DFT results

With DFT-PBEsol, we obtain for CsMgBi [P4/nmm] a cell volume V of 224.2 Å³ and a number of atoms in the cell of 6.
With HSEsol, we obtain for the lithium lanthanum gallium oxide Li₂LaGaO₄ [I4̄2m, tetragonal] a cell volume V of 179.3 Å³, a number of atoms in the cell of 16 and a volume per atom of 11.20 Å³.
Calculations on the cerium zirconium antimonide CeZr₃Sb [P4/nmm, tetragonal] with r²SCAN+rVV10 yield a cell volume V of 260.1 Å³ and a number of formula units Z of 2.
With DFT (r2SCAN), we obtain for Y₅Ir₂Bi intermetallic [I4/mcm, tetragonal] a cell volume V of 831.7 Å³ and a number of atoms in the cell of 32.